Calculated properties

Calculations on Fe3Co2Ni5 [No. 156] with EAM (force field) yield a unit cell volume of 111.7 Å³ and a number of atoms in the cell of 10.